At the r2SCAN level, WTaMoRu5 (#8) shows a volume of the unit cell of 233.9 Å³ and a number of atoms in the cell of 16.
According to PET-OMat-S (machine-learned potential), Na6H4IBr (#12) has a volume of the unit cell of 489.2 Å³ and a number of atoms in the cell of 24.
At the r2SCAN level, Sr2Au4Ga3Si (#115) shows a volume of the unit cell of 210.5 Å³ and a number of formula units Z of 1.
According to r2SCAN, Bi2MgMnO6 (R3) has a volume of the unit cell (hexagonal axes) of 357.6 Å³ and a number of formula units Z of 3.
At the PBEsol level, AlS (#58) shows a volume of the unit cell of 180.7 Å³ and a number of formula units Z of 4.
According to r2SCAN, Na2InAl (#216) has a volume of the unit cell (16 atoms) of 357.1 Å³ and a volume per atom of 22.32 Å³.
According to r2SCAN, Mo2Os (#63) has a volume of the unit cell of 183.2 Å³ and a number of atoms in the cell of 12.
According to r2SCAN, PtCuGa4 (#123) has a volume of the unit cell of 99.69 Å³ and a number of formula units Z of 1.
According to PBE, Ba2YInSe5 (Cmc21) has a volume of the unit cell of 1108 Å³ and a number of atoms in the cell of 36.
According to r2SCAN+rVV10, Mn2SnSe4 (#62) has a volume of the unit cell (Z = 4) of 680.7 Å³.
According to PBE, Fe5B2Ge (#140) has a volume of the unit cell (32 atoms) of 325.8 Å³.
According to r2SCAN, LaMgPt (#189) has a volume of the unit cell of 211.8 Å³ and a number of atoms in the cell of 9.
According to r2SCAN, PaCoPb (#216) has a volume of the unit cell of 264.0 Å³ and a number of atoms in the cell of 12.
At the PBEsol level, SnCdS2 (#123) shows a volume of the unit cell of 86.31 Å³, a number of atoms in the cell of 4 and a volume per atom of 21.58 Å³.
At the r2SCAN level, Zr3Cd2B4 (P-3m1) shows a volume of the unit cell of 127.9 Å³ and a number of formula units Z of 1.
At the HSE06 level, Hg2GeSiP4 (#82) shows a volume of the unit cell of 347.7 Å³ and a number of atoms in the cell of 16.